formula & space group & method & result \\
\hline
Fr₂Np₃O₈(TeO₃)₂ & P1̄, no. 2 & r2SCAN & NN Np–O separation 1.78 Å; NN Te–O separation 1.86 Å; NN Fr–O separation 3.08 Å \\
Y₂PtZn & Fm3̄m, no. 225 & r2SCAN & NN Y–Pt separation 3.04 Å; NN Y–Zn separation 3.04 Å \\
Y₂Ni₃PtSi₄ & P4̄m2, no. 115 & r2SCAN & NN Ni–Si separation 2.28 Å; NN Pt–Si separation 2.41 Å; NN Y–Si separation 3.02 Å \\
La2Ga3Al5 & Ibam & r2SCAN & NN Ga–Al separation 2.53 Å; NN La–Ga separation 3.29 Å \\
C₄H₁₀N₄Si & P2₁, no. 4 & r2SCAN+rVV10 & NN C–H separation 1.08 Å; dNN(N–N) 1.29 Å; NN C–N separation 1.32 Å; NN Si–N separation 1.83 Å \\
Cs₄PrAc₃O₈ & R3̄m, no. 166 & r2SCAN & NN Pr–O separation 2.48 Å; NN Ac–O separation 2.54 Å; NN Cs–O separation 3.16 Å \\
Li₂TcF₇ & C2/c, no. 15 & r2SCAN & NN Li–F separation 1.88 Å; NN Tc–F separation 1.91 Å \\
Li2NiMn(PO4)2 & P21/m & r2SCAN+U & NN P–O separation 1.52 Å; NN Ni–O separation 2.03 Å; NN Li–O separation 2.08 Å; NN Mn–O separation 2.12 Å \\
NiAg3Au12 & P4/mmm & r2SCAN & dNN(Au–Au) 2.80 Å; NN Ni–Au separation 2.80 Å; NN Ag–Au separation 2.89 Å \\
Nb₆VRh & I4/mmm, no. 139 & r2SCAN & dNN(Nb–Nb) 2.78 Å; NN Nb–Rh separation 2.78 Å; NN Nb–V separation 2.78 Å \\
YbUO₄ & R3̄m, no. 166 & r2SCAN+U & NN U–O separation 2.10 Å; NN Yb–O separation 2.32 Å \\
Ti₆NbPd₅ & Immm, no. 71 & r2SCAN & NN Ti–Pd separation 2.65 Å; NN Ti–Nb separation 2.71 Å \\
ThRhSb & F-43m & r2SCAN+rVV10 & NN Rh–Sb separation 2.89 Å; NN Th–Rh separation 2.89 Å \\
Ca₂NiCuN & P4/mmm, no. 123 & r2SCAN & NN Ni–N separation 1.79 Å; NN Ca–N separation 2.47 Å; NN Ca–Cu separation 3.05 Å \\
La₂PdSi₃ & P6/mmm, no. 191 & r2SCAN & dNN(Si–Si) 2.38 Å; NN Pd–Si separation 2.42 Å; NN La–Si separation 3.25 Å; NN La–Pd separation 3.26 Å \\
Ta₃AuC₂ & P6₃/mmc, no. 194 & r2SCAN & NN Ta–C separation 2.14 Å; NN Ta–Au separation 2.89 Å \\
SrFeO₃ & P2₁/m, no. 11 & r2SCAN+U & NN Fe–O separation 1.76 Å; NN Sr–O separation 2.49 Å \\
HfPSe & P4/nmm, no. 129 & r2SCAN+rVV10 & dNN(P–P) 2.51 Å; NN Hf–P separation 2.63 Å; NN Hf–Se separation 2.79 Å \\
Eu₂MgSi₂O₇ & P4̄2₁m, no. 113 & r2SCAN & NN Si–O separation 1.61 Å; NN Mg–O separation 1.94 Å; NN Eu–O separation 2.55 Å \\
AgGa₂O₂(AsO₄) & C2/c, no. 15 & r2SCAN & NN As–O separation 1.68 Å; NN Ga–O separation 1.85 Å; NN Ag–O separation 2.36 Å \\
LuCmV₂O₈ & I4̄m2, no. 119 & r2SCAN & NN V–O separation 1.71 Å; NN Lu–O separation 2.29 Å; Cm–O nearest-neighbor distance 2.34 Å \\
C₁₂H₁₄O₃ & P1̄, no. 2 & r2SCAN+rVV10 & NN C–H separation 1.08 Å; NN C–O separation 1.20 Å; dNN(C–C) 1.43 Å \\
CsTlRe₂O₈ & P3̄m1, no. 164 & r2SCAN+rVV10 & NN Re–O separation 1.73 Å; NN Tl–O separation 2.78 Å; NN Cs–O separation 3.08 Å \\
Na₂CaPuF₈ & I4̄m2, no. 119 & r2SCAN+U & NN Pu–F separation 2.26 Å; NN Ca–F separation 2.35 Å; NN Na–F separation 2.40 Å \\
C₂₂H₁₂N₂ & P2₁/c, no. 14 & r2SCAN+rVV10 & NN C–H separation 1.08 Å; dNN(C–C) 1.22 Å; NN C–N separation 1.32 Å \\
PbMnO₃ & C2/c, no. 15 & r2SCAN+U & NN Mn–O separation 1.88 Å; NN Pb–O separation 2.53 Å \\
Ba₃Nb₂O₅S₂ & I4/mmm, no. 139 & r2SCAN & NN Nb–O separation 2.00 Å; NN Nb–S separation 2.58 Å; NN Ba–O separation 2.90 Å \\
Y₃Rh₈Cu & R3m, no. 160 & r2SCAN & dNN(Rh–Rh) 2.59 Å; NN Rh–Cu separation 2.77 Å; NN Y–Rh separation 2.93 Å \\
LiTlRu2O8 & R-3 & r2SCAN & NN Ru–O separation 1.72 Å; NN Li–O separation 2.11 Å; NN Tl–O separation 3.02 Å \\
Ca₂Pt₃Ga₄Si & P4̄m2, no. 115 & r2SCAN & NN Pt–Ga separation 2.49 Å; NN Ga–Si separation 2.55 Å; NN Ca–Ga separation 3.16 Å \\
CeAuGe & P6₃mc, no. 186 & r2SCAN & NN Au–Ge separation 2.60 Å; NN Ce–Ge separation 3.16 Å \\
Tm₃Co₂Ge₄ & C2/m, no. 12 & r2SCAN & NN Co–Ge separation 2.33 Å; NN Tm–Co separation 2.83 Å; NN Tm–Ge separation 2.92 Å \\